Calculated properties

- ErAl2Ge2 (P-3m1): DFT (r2SCAN) unit cell volume (5 atoms) 101.3 Å³, volume per atom 20.27 Å³